First-principles data

| Compound | Space group | Case | Theory | Remark | Result |
|---|---|---|---|---|---|
| tetragonal MnNiPd2 | P4/mmm, #123 | - | PBEsol | not the ground state | volume 13 Å³/atom |
| orthorhombic AlLa2N5W | Imm2, #44 | - | r2SCAN | - | net moment 0.0 μB/atom |
| zinc-blende GeSi | F-43m | Ta on Ge's site | r2SCAN with HSE06 band edges | - | zero phonon line (electron capture at charge 0) 0.55 eV; relaxation energy (electron capture at charge 0) 0.10 eV; mean phonon energy (electron capture at charge 0) 33 meV; lower bound on the Huang Rhys factor (electron capture at charge 0) 3.2; classical barrier to nonradiative capture (electron capture at charge 0) 0.49 eV; emission peak if radiative (electron capture at charge 0) 0.45 eV |
| tetragonal Cu2O4Sr(110) slab | I4_1/a, #88 | terminated by half a plane of Cu, with O beneath, from the bulk band edges | r2SCAN | - | surface ionization energy 5.6 eV |
| orthorhombic Ca2PdRhZn | Imm2, #44 | - | r2SCAN | - | absorption of a small sphere in water (400 to 700 nm) 21 μm²/μm³; absorption of a small sphere in water (700 to 1350 nm) 7.8 μm²/μm³ |
| a-B67N17Si16 (mass density 1.791 g cm⁻³) | - | - | r2SCAN+rVV10 | a learned potential made the glass | Young's modulus 130 GPa; mean bond length 1.796 Å; formation energy 0.00941 eV/atom; pressure -6.1 GPa |
| cubic FeSi | Pm-3m, #221 | +0.5% equibiaxial strain in (111) | LDA | - | energy relative to the unstrained cell 0.443 meV/atom; mean in-plane stress, positive in tension 2.122 GPa |
| Mn5O8 | C2/m | gap: HSE06, wavelength: 193, thickness: 500 | r2SCAN+U with independent particles and HSE06's gap, where absorption reaches 1 per μm | - | photon energy at which absorption reaches 1 per μm 2.48 eV |
| cubic Ni2SbZr | Fm-3m, #225 | - | r2SCAN | - | density of states within about 0.2 eV of the Fermi level 0.333 states/eV per atom; mean Fermi velocity 6.637 10⁵ m/s |
| tetragonal CdPbSe2 | P-4m2, #115 | - | HSE06 | - | density 5.811 g/cm³; mean distance to the nearest neighbour 2.782 Å; lattice constant a 4.509 Å; lattice constant c 13.42 Å; mean distance from the Pb site to its 4 nearest neighbours 2.948 Å |
| orthorhombic BCuTi | Cmcm, #63 | -2.25% equibiaxial strain in (001) | r2SCAN | - | lowest optical phonon at the zone centre (negative if imaginary) 192.6 cm⁻¹ |
| tetragonal BaCaO6TiZr | P4mm, #99 | - | PBEsol | - | energy of formation -3.2 eV/atom |
| monoclinic Al2Bi5O12 | C2/m, #12 | - | r2SCAN | - | plasma frequency 0.93 eV; rms Fermi velocity 1.19 ×10⁵ m/s; resistivity times mean free path 74.9 ×10⁻¹⁶ Ω m²; lowest plasma frequency 0.61 eV; highest plasma frequency 1.24 eV; resistivity times mean free path along best axis 44.8 ×10⁻¹⁶ Ω m² |
| monoclinic AcCa2P4Pa | P2/m, #10 | - | r2SCAN+rVV10 | - | volume 26 Å³/atom |
| monoclinic HfMgN3Zr(131) slab | C2/m, #12 | - | r2SCAN | - | work function 2.1 eV |
| C18H9BO3 | C2/c | - | r2SCAN+rVV10 | - | mean Bader basin volume (C) 10.2 Å³; mean Bader basin volume (H) 6.8 Å³; mean Bader basin volume (B) 2.2 Å³; mean Bader basin volume (O) 14.5 Å³ |
| monoclinic CdIn4S3 | P2/c, #13 | - | vdW-DF-cx | doubtful: it includes the strain energy of another functional's geometry | energy of formation -0.4 eV/atom |
| CsAtBr4 | C2/c | - | r2SCAN+rVV10 shifted to the HSE06 gap | - | refractive index at long wavelengths 2.18; electronic permittivity 4.76; refractive index at 589 nm 2.36; birefringence at long wavelengths 0.367; birefringence at 589 nm 0.468; Abbe number 8.1 |
| monoclinic CuFe2O10P2 | P2_1/c, #14 | - | r2SCAN+U | - | states at the Fermi level per eV per atom of its element (Cu 3d) 0.20; states at the Fermi level per eV per atom of its element (Fe 3d) 0.12; states at the Fermi level per eV per atom of its element (P 3p) 0.003; states at the Fermi level per eV per atom of its element (O 2p) 0.20 |
| V6SiAs | Pm-3 | - | r2SCAN | - | shear modulus 96.7 GPa; Young's modulus 251 GPa; Poisson ratio 0.30; density 6.56 g/cm³; hydrostatic bulk modulus 207 GPa; universal anisotropy index 0.01 |
| tetragonal Cl2CoO2Sr2 | I4/mmm, #139 | - | r2SCAN+rVV10 | - | volume 17 Å³/atom |
| monoclinic Ge2Mg2Ni | C2/m, #12 | - | r2SCAN | metallic, and in good metals electrons carry most of the heat | bulk over shear modulus 2.41; longitudinal sound speed 5.15 km/s; transverse sound speed 2.66 km/s; mean sound speed 2.98 km/s; Debye temperature 346 K; minimum lattice thermal conductivity 0.89 W/(m K) |
| Ta4CuGe | I422 | - | r2SCAN | - | resistivity times mean free path along worst axis 26.3 ×10⁻¹⁶ Ω m² |
| trigonal H6Li2N2Te(0001) slab | P-3m1, #164 | - | band alignment in G0W0 (on r2SCAN's bands) | the crystal distorts in a learned potential | surface ionisation energy by G0W0 at the most stable face 3.94 eV; surface electron affinity by G0W0 1.00 eV |
| monoclinic DyLi2Se4Tm | P2/m, #10 | - | r2SCAN shifted to the HSE06 gap | 4f levels left out | calculated onset above band gap 1.15 eV; onset of direct absorption at 10 per μm 3.60 eV; direct absorption at 589 nm 0.00 per μm; efficiency of an ideal solar cell 0.5 μm thick by direct absorption 1.2 % |
| tetragonal GeS2 | I-42d, #122 | p-type carriers | r2SCAN + spin-orbit coupling | - | highest power factor over relaxation time (300 K) 30 ×10¹⁰ W/(m K² s); highest power factor over relaxation time (600 K) 44 ×10¹⁰ W/(m K² s); highest power factor over relaxation time (900 K) 45 ×10¹⁰ W/(m K² s) |
| monoclinic Ge3Ir4SiTi4 | Pm, #6 | - | SevenNet-l3i5 (machine-learned potential) | - | volume 15 Å³/atom |
| pyrochlore O7V2Y2 | - | - | PBEsol+U | - | static permittivity 81 |
| Ag3Cu3P2S8 | P1 | N on S's site, site 1a at 0.4 0.5 0.78, in the growth that favours it most | r2SCAN with HSE06 band edges | - | formation energy with Fermi level in mid gap 1.66 eV |
| monoclinic C6H6N2OS2 | P2_1, #4 | - | r2SCAN+rVV10 shifted to the HSE06 gap | - | calculated onset above band gap 0.03 eV; direct absorption at 589 nm 0.00 per μm; efficiency of an ideal solar cell 0.5 μm thick by direct absorption 8.1 % |
| orthorhombic RhS3Y4 | Cmmm, #65 | - | r2SCAN | - | elastic constant (C44) 40.2 GPa; elastic constant (C55) 75.9 GPa; elastic constant (C66) 33.1 GPa |
| rhombohedral AuCoSe2 | R-3m, #166 | - | r2SCAN | - | bulk over shear modulus 2.67; longitudinal sound speed 4.02 km/s; transverse sound speed 2.01 km/s; mean sound speed 2.25 km/s; Debye temperature 248 K; minimum lattice thermal conductivity 0.61 W/(m K) |